Computed values

DFT-r2SCAN gives tetragonal Y2Sc3Ru4 (I4/mmm, no. 139) a shear modulus of 40 GPa and an elastic modulus of 106 GPa.
r2SCAN+rVV10 with HSE06 band edges predicts that a tetragonal AlInP2(100) [zincblende (110)]/orthorhombic Ca2SnO4(010) stack, fit 3 has a valence band discontinuity ΔE_v (positive if higher in AlInP2) of 2.37 eV and a conduction band discontinuity ΔE_c (positive if higher in AlInP2) of 0.0862 eV.
r2SCAN+rVV10 gives monoclinic BiSc6Te5 (C2/m, no. 12) a worst-axis resistivity scaling figure of merit ρ_0 × λ of 18.0 ×10⁻¹⁶ Ω m².
r2SCAN+rVV10 predicts that AgS2O6F2 (P21/c) has a bulk elastic modulus of 22 GPa.
DFT-r2SCAN gives orthorhombic AgPtScO4 (Imma, no. 74) a dE_g/dP of 3.8 meV/GPa, a theoretical band-gap deformation potential dE_g/d ln V of -0.54 eV, a theoretical derivative of the smallest direct gap with respect to ln V of 0.97 eV and a B of 141 GPa.
DFT-r2SCAN gives rhombohedral BaCu4P10 (R3m, no. 160) a m_e* in the ab plane of 0.23 m_e and a conduction-band effective mass along c of 0.21 m_e.
MACE-MPA-0 (machine-learned potential) predicts that orthorhombic Ta2Nb2AsN3 (Pmm2, no. 25) (+1.6% biaxial strain in the (001) plane) (remark: doubtful: it relaxed to a cell whose proportions differ from the given one's by over 8%) has a lowest ω_opt(Γ) (< 0 if imaginary) of 57.19 1/cm.
r2SCAN+rVV10 predicts that CsAg2YBr6 (R3) has an average volume per atom of 32 Å3/atom.
r2SCAN+rVV10 with HSE06 band edges gives the Cr(110)/YOF(0001) interface an E_c − E_F at the interface of 2.25 eV.
DFT-r2SCAN gives orthorhombic Nd3Si2O8Cl (Pnma, no. 62) (at 300 K) a phononic part of the thermal conductivity of 4.1 W/(m·K), an isotopically pure lattice thermal conductivity of 4.2 W/(m·K), a κ_L at 100 nm grain size of 2.8 W/(m·K), a lattice component of thermal diffusivity of 2.0 mm²/s, a heat capacity at constant volume (C_v) of 2.07 MJ/(m³ K) and an anharmonic phonon linewidth as a percentage of phonon frequency (weighted by heat capacity) of 1.5.
DFT-HSE06 predicts that the point defect V_Si in tetragonal ZrSiO4 (zirconium(IV) silicate) (I41/amd, no. 141) (remark: the host may rearrange around v_Si(-1); v_Si can rearrange into a lower defect) has a metastable (2−/−) double acceptor level above the valence band of 3.27 eV and a metastable (2−/−) double acceptor level below the conduction band of 3.19 eV.
DFT-PBEsol gives a neutral Sn-on-Cr antisite in Cr4SnSe8 (F-43m) (26-atom cell) an average DOS within approximately ±0.4 eV of the Fermi level of 0.290 states/eV per atom, an electron spin polarization in an energy window around E_F of 38.22 %, a net spin magnetisation per cell of 19.77 μ_B and a maximum site-projected spin moment of 2.816 μ_B.
DFT-HSE06 predicts that rhombohedral Cs4ZnSb2 (R-3m, no. 166) has a theoretical E_g (direct) of 1.591 eV.
DFT-r2SCAN gives rhombohedral RbPd2O3 (R-3m, no. 166) a vibrational contribution to the free energy at 50 K of 58 meV/atom, a vibrational contribution to the free energy at 100 K of 55 meV/atom, a vibrational contribution to the free energy at 200 K of 43 meV/atom, a vibrational contribution to the free energy at 298 K of 22 meV/atom, a vibrational contribution to the free energy at 600 K of -78 meV/atom and a vibrational contribution to the free energy at 1000 K of -267 meV/atom.
r2SCAN+rVV10 gives orthorhombic Rb3TaPo2S2 (Fmm2, no. 42) a Rb 4p orbital occupancy per atom of 6.0, a centroid of the occupied Rb 4p PDOS (E_VBM = 0) of -10.94 eV, a Ta 5d orbital occupancy per atom of 3.6, a Po 6p orbital occupancy per atom of 4.8, a centroid of the occupied Po 6p PDOS (E_VBM = 0) of -1.13 eV and a S 3p orbital occupancy per atom of 4.8.
DFT-r2SCAN gives TaNb2C3 (C2/m) a 450 nm reflectance of 31 %, a 550 nm reflectance of 45 %, a 633 nm reflectance of 54 % and a 650 nm reflectance of 57 %.
DFT-r2SCAN predicts that orthorhombic SrAg10In2 (Fmmm, no. 69) has an unscreened free-carrier plasma energy ħω_p of 5.36 eV, a lowest unscreened intraband plasma energy over electric-field directions of 4.92 eV, a localized surface plasmon resonance quality factor −ε_1/ε_2 at 633 nm of 1.9, a solar absorptance of an opaque sample of 19 %, a fraction of daylight transmitted by a 10-nm-thick film of 35 % and a hyperbolic window width of 0.00 eV.
r2SCAN+rVV10 predicts that P63/mmc Ti2AlN(0001) on P4/mmm TiAlN2(001) [rock salt (100)] has an ideal work of separation (W_sep) of 3.12 J m-2, a shortest interatomic distance across the interface of 2.48 Å and a Φ(Ti2AlN) − Φ(TiAlN2) of 3.22 eV.
DFT-PBEsol predicts that hexagonal TiRhGe (P63/mmc, no. 194) has a bulk elastic modulus of 192 GPa.
DFT-r2SCAN predicts that tetragonal SrNiGe3 (I4mm, no. 107) has a DOS at the Fermi level of 0.34 per eV per atom.
DFT-r2SCAN gives cubic GaF3 (gallium(III) fluoride) (Pm-3m, no. 221) a Ga 4s orbital occupancy per atom of 0.4, a centroid of the occupied Ga 4s PDOS (E_VBM = 0) of -5.65 eV, a Ga 4p orbital occupancy per atom of 0.6, a centroid of the occupied Ga 4p PDOS (E_VBM = 0) of -3.20 eV, a F 2p orbital occupancy per atom of 5.6 and a centroid of the occupied F 2p PDOS (E_VBM = 0) of -1.58 eV.
r2SCAN+rVV10 predicts that orthorhombic TlCeAgS3 (Cmcm, no. 63) has an EFG tensor eigenvalue V_zz for Tl of -5.02 ×10²¹ V/m², a η of the EFG at Tl of 0.63, an EFG tensor eigenvalue V_zz for Ag of -6.13 ×10²¹ V/m² and a η of the EFG at Ag of 0.07.
DFT-r2SCAN gives hexagonal Hf5Si3 (P63/mcm, no. 193) a maximum phonon energy of 47 meV.
r2SCAN+rVV10 predicts that orthorhombic SrGeSe2 (Pmc21, no. 26) (at 600 K) has a lattice thermal conductivity along the a axis within a single 100 nm grain of 1.4 W/(m·K), a κ_L along b in a single 100 nm grain of 1.1 W/(m·K) and a c-axis κ_ph within one 100 nm crystallite of 0.71 W/(m·K).